PdCuSi [P4/nmm] was studied in DFT-r2SCAN, where its real dielectric function ε1(633 nm) equals -8.3 and its absorptive part ε2 of the complex permittivity for 633 nm light equals 12.

Gd2GaGe [Amm2] was studied in DFT-r2SCAN, where its real dielectric function ε1(633 nm) equals 9.5 and its absorptive part ε2 of the complex permittivity for 633 nm light equals 16.